- monoclinic LiVOF3 (P21): Slack's formula on r2SCAN+U's elastic constants lattice thermal conductivity estimated with the Slack equation at 300 K 4.8 W/(m·K)
- orthorhombic In4Te3 (Pnnm): Slack's formula on r2SCAN+rVV10's elastic constants lattice thermal conductivity estimated with the Slack equation at 300 K 0.9 W/(m·K)